Calculated properties

Formula & Symmetry & Functional & vib. entropy (50 K) [J/(mol K)] & vib. entropy (100 K) [J/(mol K)] & vib. entropy (200 K) [J/(mol K)] & vib. entropy (298 K) [J/(mol K)] & vib. entropy (600 K) [J/(mol K)] & vib. entropy (1000 K) [J/(mol K)] & experimental value \\
\hline
SrCaY4S8 & R3m & r2SCAN+rVV10 & 46 & 141 & 316 & 440 & 673 & 850 & - \\
Ag2Sc & I4/mmm & DFT (r2SCAN) & 15.0 & 44.1 & 87.6 & 115.5 & 166.8 & 204.6 & - \\
Ge3Te2Se & P3m1 & r2SCAN+rVV10 & 40.2 & 108.6 & 200.4 & 258.0 & 361.2 & 437.4 & - \\
Ga2BaTe4 & P4/nbm & r2SCAN+rVV10 & 60.2 & 139.3 & 245.0 & 311.5 & 431.9 & 520.1 & - \\
full-Heusler PbPd2Y & - & DFT (r2SCAN) & 44.8 & 96.0 & 159.6 & 198.4 & 267.2 & 318.0 & - \\
Ba7RhB6O18 & R-3 & DFT (r2SCAN) & 77 & 224 & 486 & 691 & 1130 & 1504 & - \\
Zr3FeF15 & R-3c & r2SCAN+U & 21 & 91 & 262 & 405 & 703 & 939 & - \\
La2ScTiO6 & P21/c & r2SCAN+U & 15 & 54 & 142 & 216 & 372 & 495 & - \\
BaPd(SO4)2 & C2/m & DFT (r2SCAN) & 35 & 89 & 180 & 251 & 413 & 551 & - \\
Ag2In2SeS3 & C2 & r2SCAN+rVV10 & 67.2 & 138.4 & 244.8 & 316.8 & 451.2 & 552.0 & - \\
Ba4GaSbO8 & Cmmm & DFT (r2SCAN) & 32 & 108 & 248 & 357 & 580 & 752 & - \\
zinc-blende cobalt(II) oxide (CoO) & F-43m & r2SCAN+U & 3.2 & 11.6 & 28.6 & 43.0 & 73.6 & 98.2 & CoO (cubic, Fm-3m): standard entropy 12.66 cal/(mol K) (298 K) \\
IrBiO4 & C2/c & DFT (r2SCAN) & 12.6 & 38.4 & 88.8 & 130.8 & 221.4 & 294.6 & - \\
CuMgScSe3 & Cmcm & DFT (r2SCAN) & 27.6 & 83.4 & 168.6 & 224.4 & 326.4 & 402.6 & - \\
MgAg2F8 & P21/c & DFT (r2SCAN) & 29 & 86 & 194 & 277 & 450 & 586 & - \\
Bi2AgF12 & P-1 & r2SCAN+rVV10 & 60 & 156 & 315 & 435 & 674 & 860 & - \\
SnSb4Se7 & P-3m1 & r2SCAN+rVV10 & 95 & 238 & 425 & 540 & 746 & 899 & - \\
PrOBr (praseodymium oxybromide) & P4/nmm & r2SCAN+rVV10 & 10.8 & 33.0 & 68.1 & 93.3 & 142.2 & 179.7 & - \\
GaNiCuF6 & P-31c & r2SCAN+U & 21.6 & 66.6 & 154.8 & 225.9 & 369.9 & 481.5 & - \\
ZnBeSi2As4 & I-4 & DFT (r2SCAN) & 16.8 & 60.0 & 143.2 & 207.2 & 335.2 & 434.4 & - \\
alpha-Cu2BaS2 & - & DFT (r2SCAN) & 24.0 & 69.5 & 138.5 & 184.5 & 269.0 & 332.0 & - \\
CdHg2Te3 & Cc & r2SCAN+rVV10 & 86.4 & 162.6 & 256.8 & 315.0 & 418.2 & 494.4 & - \\
ScPdZnO4 & C2/c & DFT (r2SCAN) & 7.0 & 30.1 & 84.7 & 134.4 & 240.8 & 326.2 & - \\
AuCaSrSb & F-43m & r2SCAN+rVV10 & 44.8 & 94.4 & 156.8 & 195.2 & 264.4 & 315.2 & - \\